DFT results

AgCu2Sn (P4/mmm); DFT-LDA; unit cell volume: 59.92 Å³; number of atoms in the cell: 4
cubic Mg2Si; r2SCAN+D4; unit cell volume: 252.1 Å³; number of atoms in the cell: 12
SiSn (R-3m); HSE03; volume of the unit cell (hexagonal axes): 648.1 Å³; number of formula units Z: 12
tetragonal Cs2ClBr (P4/mmm); HSE06 hybrid DFT; conventional cell volume: 187.2 Å³; number of formula units Z: 1; volume per atom: 46.80 Å³
cubic NiFe (Pm-3m); DFT (PBE); conventional cell volume (Z = 1): 23.21 Å³
trigonal Ga2NAs (P3m1); revPBE; unit-cell volume: 70.73 Å³; number of atoms in the cell: 4
trigonal HfPtSSe3 (P3m1); PBE+D3(BJ); unit cell volume (6 atoms): 131.8 Å³; volume per atom: 21.97 Å³
monoclinic Ca2CoBiO6 (C2/m); DFT (PBEsol); unit-cell volume (Z = 2): 237.6 Å³; volume per atom: 11.88 Å³
orthorhombic TaNbCN (Pmma); r2SCAN meta-GGA; volume of the conventional unit cell: 86.87 Å³; number of formula units Z: 2
stannite-type Cu2HgSiTe4; DFT (PBEsol); unit-cell volume: 438.0 Å³; number of formula units Z: 2
monoclinic Na3CuAgAuC6 (Cm); PET-MAD-S 1.6 (machine-learned potential); unit cell volume (24 atoms): 424.2 Å³
trigonal MnPdF6 (P312); r2SCAN+U; volume of the unit cell (Z = 1): 98.48 Å³
orthorhombic Ti3MoGa2 (Cmmm); PET-OMAD-S (machine-learned potential); unit-cell volume (Z = 2): 182.8 Å³; volume per atom: 15.23 Å³
monoclinic Ag4Al3GaS8 (C2); HSE06 hybrid DFT; volume of the conventional unit cell: 686.1 Å³; number of formula units Z: 2
rhombohedral BeHgMg2S4 (R3m); HSE06 hybrid DFT; volume of the conventional unit cell (hexagonal axes): 510.5 Å³; number of atoms in the cell: 24
tetragonal Co3B (I-4); r2SCAN meta-GGA; volume of the conventional unit cell (32 atoms): 293.8 Å³; volume per atom: 9.180 Å³
GeSi2C2Sn (I-4m2); PET-OMAD-S (machine-learned potential); unit-cell volume (12 atoms): 183.0 Å³
cubic CaMg (Pm-3m); SevenNet-0 (machine-learned potential); cell volume V: 62.39 Å³; number of atoms in the cell: 2
CsO3Br (R3m); DFT (PBE); unit cell volume (hexagonal axes): 340.0 Å³; number of formula units Z: 3
hexagonal YZrCu2Al2 (P-6m2); optB88-vdW; unit-cell volume (6 atoms): 110.7 Å³
cubic Nb6Ni16Ge6Si (Fm-3m); DFT (PBE); conventional cell volume: 1492 Å³; number of formula units Z: 4
orthorhombic RbKAu2Te2 (Amm2); r2SCAN+rVV10; unit cell volume (12 atoms): 426.2 Å³
monoclinic NpGe2 (C2/c); r2SCAN meta-GGA; conventional cell volume (12 atoms): 264.6 Å³
AgAuSb (P4/nmm); PET-OMat-S (machine-learned potential); unit-cell volume (Z = 2): 142.6 Å³
hexagonal Au2Ag (P63/mmc); DFT (PBEsol); conventional cell volume (6 atoms): 102.8 Å³
tetragonal WPt3 (I4/mmm); EAM (force field); cell volume (8 atoms): 127.1 Å³
orthorhombic Ta3CN2 (Ima2); DFT (PBEsol); conventional cell volume: 274.9 Å³; number of formula units Z: 4
HfZrCN (P4mm); OFR2; volume of the unit cell (Z = 2): 97.29 Å³; volume per atom: 12.16 Å³
fcc Sb (Fm-3m); r2SCAN meta-GGA; volume of the conventional unit cell (4 atoms): 108.6 Å³
ScAg3Zn8 (P3m1); HSE06 hybrid DFT; conventional cell volume (Z = 1): 192.6 Å³; volume per atom: 16.05 Å³
tetragonal Ca5Ge3H (I4/mcm); PET-OMAD-S (machine-learned potential); cell volume: 836.2 Å³; number of formula units Z: 4
tetragonal HfNi2Si2 (I4/mmm); DFT (PBEsol); unit cell volume (10 atoms): 132.4 Å³